First-principles data

[PBE] FeSbZr6 [Fm-3m, #225]: magnetic moment = 0.00 μB/formula unit
[r2SCAN] Cu2NiO4 [C2/c]: magnetic moment = 0.00 μB/formula unit
[HSEsol] CsKHg2Cl6 [I422]: magnetic moment = 0.00 μB/formula unit
[HSE06] Hg2MgMn2Te5 [Imm2, #44] (remark: not the ground state): magnetic moment = 10.0 μB/formula unit